DFT results

crystal & space group & functional & result \\
\hline
LaNi3Si2 & P63/mmc & r²SCAN & unscreened plasma energy of the conduction electrons 4.68 eV; minimum Drude plasma frequency over polarization directions 3.57 eV; lowest plasmon energy ħω_pl 15.50 eV; total solar absorptance of an opaque surface 42 %; luminous transmittance T$_{lum}$ for a 10 nm thin film 32 %; width of the energy range where the principal components of Re ε differ in sign 0.00 eV \\
MnCu$_{3}$LiS$_{4}$ & P-43m & r²SCAN & unscreened plasma energy of the conduction electrons 1.79 eV; lowest plasmon energy ħω_pl 1.33 eV; energy width of the transparent range above the plasmon 0.00 eV; total solar absorptance of an opaque surface 72 %; luminous transmittance T$_{lum}$ for a 10 nm thin film 76 %; interband ε$_{2}$ averaged over 800–2500 nm 5.6 \\
Ag$_{3}$BaSi & I4mm & r²SCAN & unscreened plasma energy of the conduction electrons 3.43 eV; minimum Drude plasma frequency over polarization directions 3.22 eV; lowest plasmon energy ħω_pl 10.04 eV; −ε$_{1}$/ε$_{2}$ at 633 nm 0.05; total solar absorptance of an opaque surface 46 %; luminous transmittance T$_{lum}$ for a 10 nm thin film 24 % \\
SnRh$_{4}$Sb & Cmcm & r²SCAN & unscreened plasma energy of the conduction electrons 3.08 eV; minimum Drude plasma frequency over polarization directions 2.31 eV; lowest plasmon energy ħω_pl 19.71 eV; −ε$_{1}$/ε$_{2}$ at 633 nm 0.10; total solar absorptance of an opaque surface 40 %; luminous transmittance T$_{lum}$ for a 10 nm thin film 19 % \\
GdFr$_{2}$F$_{6}$ & P-62m & r²SCAN & unscreened plasma energy of the conduction electrons 0.63 eV; minimum Drude plasma frequency over polarization directions 0.29 eV; lowest plasmon energy ħω_pl 0.91 eV; energy width of the transparent range above the plasmon 0.12 eV; total solar absorptance of an opaque surface 91 %; luminous transmittance T$_{lum}$ for a 10 nm thin film 99 % \\
IrNi$_{2}$Cr & I-4m2 & r²SCAN & unscreened plasma energy of the conduction electrons 4.18 eV; minimum Drude plasma frequency over polarization directions 2.47 eV; lowest plasmon energy ħω_pl 23.76 eV; −ε$_{1}$/ε$_{2}$ at 633 nm 0.25; total solar absorptance of an opaque surface 31 %; luminous transmittance T$_{lum}$ for a 10 nm thin film 14 % \\
NiRu4P3 & P63mc & r²SCAN & unscreened plasma energy of the conduction electrons 4.37 eV; minimum Drude plasma frequency over polarization directions 3.24 eV; lowest plasmon energy ħω_pl 22.83 eV; total solar absorptance of an opaque surface 44 %; luminous transmittance T$_{lum}$ for a 10 nm thin film 26 %; width of the energy range where the principal components of Re ε differ in sign 0.00 eV \\
La3Al4Si2 & C2/m & r²SCAN & unscreened plasma energy of the conduction electrons 3.16 eV; minimum Drude plasma frequency over polarization directions 2.50 eV; lowest plasmon energy ħω_pl 13.39 eV; −ε$_{1}$/ε$_{2}$ at 633 nm 0.10; total solar absorptance of an opaque surface 47 %; luminous transmittance T$_{lum}$ for a 10 nm thin film 31 % \\
CuPd$_{3}$Nb$_{2}$ & P4/mmm & r²SCAN & unscreened plasma energy of the conduction electrons 5.24 eV; minimum Drude plasma frequency over polarization directions 4.83 eV; lowest plasmon energy ħω_pl 10.11 eV; −ε$_{1}$/ε$_{2}$ at 633 nm 0.49; total solar absorptance of an opaque surface 33 %; luminous transmittance T$_{lum}$ for a 10 nm thin film 21 % \\
Mo$_{3}$InSe$_{3}$ & P6$_{3}$/m & r²SCAN+rVV10 & unscreened plasma energy of the conduction electrons 1.78 eV; minimum Drude plasma frequency over polarization directions 0.14 eV; lowest plasmon energy ħω_pl 0.70 eV; onset of interband transitions 1.71 eV; energy width of the transparent range above the plasmon 1.00 eV; total solar absorptance of an opaque surface 57 % \\
TaPd2Te3 & P21/m & r²SCAN+rVV10 & unscreened plasma energy of the conduction electrons 2.15 eV; minimum Drude plasma frequency over polarization directions 0.92 eV; lowest plasmon energy ħω_pl 16.85 eV; total solar absorptance of an opaque surface 57 %; luminous transmittance T$_{lum}$ for a 10 nm thin film 31 %; width of the energy range where the principal components of Re ε differ in sign 0.00 eV \\
CaAu2ZnAl & I-4m2 & r²SCAN & unscreened plasma energy of the conduction electrons 6.38 eV; minimum Drude plasma frequency over polarization directions 5.43 eV; lowest plasmon energy ħω_pl 8.32 eV; −ε$_{1}$/ε$_{2}$ at 633 nm 1.4; total solar absorptance of an opaque surface 24 %; luminous transmittance T$_{lum}$ for a 10 nm thin film 32 % \\
Ga$_{2}$Ag$_{2}$Ba$_{3}$ & C2/m & r²SCAN & unscreened plasma energy of the conduction electrons 2.73 eV; minimum Drude plasma frequency over polarization directions 2.06 eV; lowest plasmon energy ħω_pl 8.88 eV; −ε$_{1}$/ε$_{2}$ at 633 nm 0.19; total solar absorptance of an opaque surface 48 %; luminous transmittance T$_{lum}$ for a 10 nm thin film 42 % \\
Ca3Zn8Al & R3m & r²SCAN & unscreened plasma energy of the conduction electrons 4.50 eV; lowest plasmon energy ħω_pl 11.94 eV; −ε$_{1}$/ε$_{2}$ at 633 nm 0.92; total solar absorptance of an opaque surface 22 %; luminous transmittance T$_{lum}$ for a 10 nm thin film 18 %; width of the energy range where the principal components of Re ε differ in sign 0.00 eV \\
RhYSi$_{3}$ & Cmmm & r²SCAN & unscreened plasma energy of the conduction electrons 4.00 eV; minimum Drude plasma frequency over polarization directions 2.91 eV; lowest plasmon energy ħω_pl 17.55 eV; total solar absorptance of an opaque surface 49 %; luminous transmittance T$_{lum}$ for a 10 nm thin film 34 %; width of the energy range where the principal components of Re ε differ in sign 0.00 eV \\
CoCa$_{2}$ & I4/mmm & r²SCAN & unscreened plasma energy of the conduction electrons 1.31 eV; minimum Drude plasma frequency over polarization directions 0.99 eV; lowest plasmon energy ħω_pl 7.36 eV; −ε$_{1}$/ε$_{2}$ at 633 nm 0.28; total solar absorptance of an opaque surface 45 %; luminous transmittance T$_{lum}$ for a 10 nm thin film 34 % \\
Ga$_{6}$Hf$_{5}$ & Cmmm & r²SCAN & unscreened plasma energy of the conduction electrons 3.68 eV; minimum Drude plasma frequency over polarization directions 2.86 eV; lowest plasmon energy ħω_pl 15.44 eV; total solar absorptance of an opaque surface 49 %; luminous transmittance T$_{lum}$ for a 10 nm thin film 30 %; width of the energy range where the principal components of Re ε differ in sign 0.00 eV \\
FePd6Cu & P4/mmm & r²SCAN & unscreened plasma energy of the conduction electrons 5.87 eV; minimum Drude plasma frequency over polarization directions 5.71 eV; −ε$_{1}$/ε$_{2}$ at 633 nm 0.67; total solar absorptance of an opaque surface 29 %; luminous transmittance T$_{lum}$ for a 10 nm thin film 20 %; width of the energy range where the principal components of Re ε differ in sign 0.00 eV \\
Ag5F6 & C2/m & r²SCAN & unscreened plasma energy of the conduction electrons 1.72 eV; minimum Drude plasma frequency over polarization directions 0.25 eV; lowest plasmon energy ħω_pl 1.64 eV; energy width of the transparent range above the plasmon 0.00 eV; total solar absorptance of an opaque surface 76 %; luminous transmittance T$_{lum}$ for a 10 nm thin film 94 % \\
Zn$_{2}$TiY & P4/mmm & r²SCAN & unscreened plasma energy of the conduction electrons 2.89 eV; lowest plasmon energy ħω_pl 13.82 eV; total solar absorptance of an opaque surface 47 %; luminous transmittance T$_{lum}$ for a 10 nm thin film 28 %; interband ε$_{2}$ averaged over 800–2500 nm 30 \\
Sc4Ni2PdIn & R-3m & r²SCAN & unscreened plasma energy of the conduction electrons 4.05 eV; minimum Drude plasma frequency over polarization directions 3.71 eV; lowest plasmon energy ħω_pl 12.95 eV; total solar absorptance of an opaque surface 43 %; luminous transmittance T$_{lum}$ for a 10 nm thin film 35 %; width of the energy range where the principal components of Re ε differ in sign 0.00 eV \\
Ga$_{3}$InAu$_{2}$Ca$_{2}$ & Cm & r²SCAN & unscreened plasma energy of the conduction electrons 4.71 eV; minimum Drude plasma frequency over polarization directions 4.29 eV; lowest plasmon energy ħω_pl 12.19 eV; −ε$_{1}$/ε$_{2}$ at 633 nm 0.13; total solar absorptance of an opaque surface 39 %; luminous transmittance T$_{lum}$ for a 10 nm thin film 23 % \\
Sc$_{6}$SiSe$_{2}$S$_{3}$ & C2/m & r²SCAN & unscreened plasma energy of the conduction electrons 3.95 eV; minimum Drude plasma frequency over polarization directions 3.66 eV; lowest plasmon energy ħω_pl 18.78 eV; total solar absorptance of an opaque surface 51 %; luminous transmittance T$_{lum}$ for a 10 nm thin film 52 %; width of the energy range where the principal components of Re ε differ in sign 0.00 eV \\
Cu$_{9}$Mg$_{2}$Y & P6$_{3}$/mmc & r²SCAN & unscreened plasma energy of the conduction electrons 4.67 eV; minimum Drude plasma frequency over polarization directions 3.72 eV; −ε$_{1}$/ε$_{2}$ at 633 nm 1.6; total solar absorptance of an opaque surface 22 %; luminous transmittance T$_{lum}$ for a 10 nm thin film 38 %; interband ε$_{2}$ averaged over 800–2500 nm 51 \\
Ni$_{5}$Ti$_{4}$Mg & P4/mmm & r²SCAN & unscreened plasma energy of the conduction electrons 4.67 eV; minimum Drude plasma frequency over polarization directions 4.22 eV; lowest plasmon energy ħω_pl 15.32 eV; total solar absorptance of an opaque surface 43 %; luminous transmittance T$_{lum}$ for a 10 nm thin film 32 %; width of the energy range where the principal components of Re ε differ in sign 0.00 eV \\
AlZn$_{3}$Sr$_{2}$ & Fmmm & r²SCAN & unscreened plasma energy of the conduction electrons 4.64 eV; minimum Drude plasma frequency over polarization directions 3.33 eV; lowest plasmon energy ħω_pl 2.85 eV; energy width of the transparent range above the plasmon 0.00 eV; −ε$_{1}$/ε$_{2}$ at 633 nm 2.3; total solar absorptance of an opaque surface 29 % \\
Zn$_{8}$AgCu$_{4}$ & I4/mmm & r²SCAN & unscreened plasma energy of the conduction electrons 5.72 eV; minimum Drude plasma frequency over polarization directions 5.59 eV; lowest plasmon energy ħω_pl 12.54 eV; −ε$_{1}$/ε$_{2}$ at 633 nm 0.79; total solar absorptance of an opaque surface 25 %; luminous transmittance T$_{lum}$ for a 10 nm thin film 15 % \\
Y3Ir3Al & Cmcm & r²SCAN & unscreened plasma energy of the conduction electrons 2.91 eV; minimum Drude plasma frequency over polarization directions 2.10 eV; lowest plasmon energy ħω_pl 12.91 eV; −ε$_{1}$/ε$_{2}$ at 633 nm 0.19; total solar absorptance of an opaque surface 44 %; luminous transmittance T$_{lum}$ for a 10 nm thin film 31 % \\
AgPt$_{3}$Y$_{4}$ & R-3m & r²SCAN & unscreened plasma energy of the conduction electrons 5.10 eV; minimum Drude plasma frequency over polarization directions 4.82 eV; lowest plasmon energy ħω_pl 11.87 eV; −ε$_{1}$/ε$_{2}$ at 633 nm 0.48; total solar absorptance of an opaque surface 39 %; luminous transmittance T$_{lum}$ for a 10 nm thin film 51 % \\
Cu$_{6}$MgCa$_{12}$ & Im-3 & r²SCAN & unscreened plasma energy of the conduction electrons 2.67 eV; lowest plasmon energy ħω_pl 9.73 eV; −ε$_{1}$/ε$_{2}$ at 633 nm 1.3; total solar absorptance of an opaque surface 28 %; luminous transmittance T$_{lum}$ for a 10 nm thin film 52 %; interband ε$_{2}$ averaged over 800–2500 nm 35 \\
CuPdBa$_{2}$P$_{2}$ & P-6m2 & r²SCAN & unscreened plasma energy of the conduction electrons 3.29 eV; minimum Drude plasma frequency over polarization directions 0.18 eV; lowest plasmon energy ħω_pl 11.87 eV; total solar absorptance of an opaque surface 60 %; luminous transmittance T$_{lum}$ for a 10 nm thin film 49 %; width of the energy range where the principal components of Re ε differ in sign 0.43 eV \\
VRhH & P4/mmm & r²SCAN & unscreened plasma energy of the conduction electrons 5.47 eV; minimum Drude plasma frequency over polarization directions 5.09 eV; lowest plasmon energy ħω_pl 8.10 eV; −ε$_{1}$/ε$_{2}$ at 633 nm 0.15; total solar absorptance of an opaque surface 36 %; luminous transmittance T$_{lum}$ for a 10 nm thin film 12 % \\